DFT results

Au3ScO6 (P-1) by r2SCAN meta-GGA → energy above hull 0.0 meV/atom, cohesive energy 4.23 eV/atom, density 9.01 g/cm³, formation energy with spin-orbit coupling -1.119 eV/atom
Fe2SnSb2 (C2/c) by r2SCAN meta-GGA → mean Bader charge (Fe) 0.10 e, mean Bader charge (Sn) 0.17 e, mean Bader charge (Sb) -0.19 e
La3Ni2O7 (Cmcm), (100) surface, ending in O over La by r2SCAN meta-GGA → moment within spheres of topmost atoms (Ni) 1.23 μB
NiN2Se2 (No. 12) by r2SCAN+rVV10 → mean Bader basin volume (Ni) 10.2 Å³, mean Bader basin volume (N) 17.8 Å³, mean Bader basin volume (Se) 26.9 Å³
Y2ZnO4 (C2/m), (001) surface, ending in O over Y by r2SCAN meta-GGA → outer atoms move out from slab middle (O) -0.08 Å
Ca5Au4Ga (No. 123), cell parameters taken from Ca5Au4Mg by r2SCAN meta-GGA → mean distance to the nearest neighbour 3.185 Å, mean distance from the Ga site to its 14 nearest neighbours 3.442 Å
MgAcSnBr (No. 166) by vdW-DF2 → lowest optical phonon at the zone centre (negative if imaginary) 27.70 cm⁻¹
high-temperature cubic Ni3Sn by r2SCAN meta-GGA → colour CIELAB (L*) 76, colour CIELAB (a*) 0.00, colour CIELAB (b*) 11, colour CIELAB (C*) 11
Y4C2Se (No. 166) by r2SCAN+rVV10 → states at the Fermi level per eV per atom of its element (Y 4d) 0.50, states at the Fermi level per eV per atom of its element (C 2p) 0.079, states at the Fermi level per eV per atom of its element (Se 4p) 0.034
Cs3K2CeF9 (No. 164) by r2SCAN meta-GGA → mean Bader basin volume (Cs) 38.4 Å³, mean Bader basin volume (K) 18.4 Å³, mean Bader basin volume (Ce) 15.7 Å³, mean Bader basin volume (F) 18.5 Å³
Tl3La3US8 (R-3m) by r2SCAN+rVV10 shifted to the HSE06 gap → computed onset above band gap 0.17 eV, onset of direct absorption at 10 per μm 4.49 eV, direct absorption at 589 nm 0.00 per μm, efficiency of an ideal solar cell 0.5 μm thick by direct absorption 4.3 %
SrPb(OH)2Br2 (No. 8) by r2SCAN meta-GGA → field gradient Vzz (Sr) 4.87 ×10²¹ V/m², field gradient's asymmetry (Sr) 0.80, quadrupole coupling size (Sr) 35.9 MHz, highest NQR line (Sr) 5.66 MHz, field gradient Vzz (Pb) 20.6 ×10²¹ V/m², field gradient's asymmetry (Pb) 0.95
ErNiAl4 (No. 63) by r2SCAN meta-GGA → resistivity rise at 300 K 0.38 % per K, resistivity at 77 K 2.3 μΩ cm, resistivity of 8nm wire along best of three axes at 300 K 23 μΩ cm, current weighted mean free path at 300 K 9.9 nm, Drude lifetime at 300 K 14 fs, electronic thermal conductivity by Wiedemann Franz at 300 K 42 W/(m K)
KNaCuBr3 (No. 11) by r2SCAN+rVV10 → energy above hull 28 meV/atom, cohesive energy 3.12 eV/atom, density 3.66 g/cm³
YbPtGa (No. 62) by r2SCAN meta-GGA → field gradient Vzz (Ga) 5.88 ×10²¹ V/m², field gradient's asymmetry (Ga) 0.46, quadrupole coupling size (Ga) 24.3 MHz, highest NQR line (Ga) 12.6 MHz
trigonal DyH3 by HSE06 hybrid DFT → undoped Seebeck coefficient (300 K) 48 μV/K, undoped Seebeck coefficient (600 K) 32 μV/K, undoped Seebeck coefficient (900 K) 25 μV/K
NaScIn2F6 (No. 160) by r2SCAN meta-GGA → energy above hull 60 meV/atom, cohesive energy 4.53 eV/atom, density 4.24 g/cm³
CoAl2Se4 (No. 166) by r2SCAN+rVV10 → energy of formation -0.76 eV/atom
CsNaHgSe2 (I-4m2) by DFT (PBEsol) → hole mass (harmonic mean over directions) 0.242 m_e, shear modulus (Hill average) 12.11 GPa, Young's modulus (Hill average) 30.60 GPa, elastic constant C11 47.76 GPa, elastic constant C12 11.82 GPa
orthorhombic antiperovskite Sr3SiO(100) on an orthorhombic Sr3GeO(100) substrate by r2SCAN+rVV10 with HSE06 band edges → valence offset (film less substrate) -0.158 eV, conduction offset (film less substrate) -0.132 eV
Nb2PtAl3 (P63/mmc) by r2SCAN meta-GGA → nearest neighbours (Pt–Al) 2.52 Å, nearest neighbours (Nb–Nb) 2.83 Å
Hf2MoIr (No. 225) by r2SCAN meta-GGA → elastic constant (C11) 347 GPa, elastic constant (C12) 128 GPa, elastic constant (C44) 76.4 GPa
Mo2Ag2Cu (No. 107), +0.8% strain applied along the [001] axis by r2SCAN meta-GGA → density of states within about 0.2 eV of the Fermi level 0.665 states/eV per atom, energy relative to the unstrained cell 0.340 meV/atom, uniaxial stress, positive in tension 0.936 GPa
K2Mo3As3 (No. 187) by r2SCAN+rVV10 → bulk modulus 44 GPa